DFT results

chalcopyrite magnesium silicon nitride in I-42d, hole transport; r²SCAN with spin–orbit coupling; Seebeck coefficient S at T = 900 K and doping concentration 1e+18 cm⁻³ 878 uV/K; Seebeck coefficient S at T = 900 K and doping concentration 1e+19 cm⁻³ 680 uV/K; Seebeck coefficient S at T = 900 K and doping concentration 1e+20 cm⁻³ 482 uV/K; Seebeck coefficient S at T = 900 K and doping concentration 1e+21 cm⁻³ 287 uV/K
Rb2Ni3S4 in Fmmm; r²SCAN; vibrational free energy F_vib at T = 50 K 37 meV/atom; vibrational free energy F_vib at T = 100 K 32 meV/atom; vibrational free energy F_vib at T = 200 K 14 meV/atom; vibrational free energy F_vib at T = 298 K -14 meV/atom; vibrational free energy F_vib at T = 600 K -144 meV/atom; vibrational free energy F_vib at T = 1000 K -373 meV/atom